1. GaZnNiMn (space group #216): DFT-r2SCAN distance to the convex hull 64 meV/atom, cohesive energy per atom 3.28 eV atom⁻¹, N(E<sub>F</sub>) 0.39 per eV per atom, bare electronic specific heat coefficient γ 3.64 mJ/(mol K²), mass per unit volume 7.98 g/cc
2. Al<sub>2</sub>Cu<sub>2</sub>Zr (space group #139): DFT-r2SCAN distance to the convex hull 96 meV/atom, cohesive energy per atom 4.48 eV atom⁻¹, N(E<sub>F</sub>) 0.48 per eV per atom, bare electronic specific heat coefficient γ 5.65 mJ/(mol K²), mass per unit volume 5.81 g/cc
3. Pt<sub>2</sub>SrO<sub>6</sub> (space group #162): DFT-r2SCAN distance to the convex hull 52 meV/atom, cohesive energy per atom 4.51 eV atom⁻¹, N(E<sub>F</sub>) 0.13 per eV per atom, bare electronic specific heat coefficient γ 2.79 mJ/(mol K²), mass per unit volume 7.49 g/cc, formation energy per atom including spin-orbit coupling -1.182 eV atom⁻¹
4. Pd<sub>2</sub>Co<sub>2</sub>Ti<sub>3</sub>As<sub>4</sub> (space group #6): DFT-r2SCAN distance to the convex hull 82 meV/atom, cohesive energy per atom 4.61 eV atom⁻¹, N(E<sub>F</sub>) 0.57 per eV per atom, bare electronic specific heat coefficient γ 14.6 mJ/(mol K²), mass per unit volume 7.54 g/cc
5. BeCeCsS<sub>4</sub> (space group #11): r2SCAN+rVV10 distance to the convex hull 84 meV/atom, cohesive energy per atom 4.57 eV atom⁻¹, N(E<sub>F</sub>) 0.11 per eV per atom, bare electronic specific heat coefficient γ 1.89 mJ/(mol K²), mass per unit volume 3.96 g/cc
6. Cu<sub>5</sub>Pd<sub>4</sub>Ge (space group #2): DFT-r2SCAN distance to the convex hull 28 meV/atom, cohesive energy per atom 4.18 eV atom⁻¹, N(E<sub>F</sub>) 0.27 per eV per atom, bare electronic specific heat coefficient γ 6.4 mJ/(mol K²), mass per unit volume 10.29 g/cc
7. Hf<sub>3</sub>CaN<sub>4</sub> (space group #194): DFT-r2SCAN distance to the convex hull 25 meV/atom, cohesive energy per atom 6.89 eV atom⁻¹, N(E<sub>F</sub>) 0.19 per eV per atom, bare electronic specific heat coefficient γ 3.60 mJ/(mol K²), mass per unit volume 10.71 g/cc, formation energy per atom including spin-orbit coupling -1.846 eV atom⁻¹
8. PdCa<sub>2</sub>Sb<sub>2</sub> (space group #12): r2SCAN+rVV10 distance to the convex hull 54 meV/atom, cohesive energy per atom 3.88 eV atom⁻¹, N(E<sub>F</sub>) 0.50 per eV per atom, bare electronic specific heat coefficient γ 5.90 mJ/(mol K²), mass per unit volume 5.62 g/cc, formation energy per atom including spin-orbit coupling -0.988 eV atom⁻¹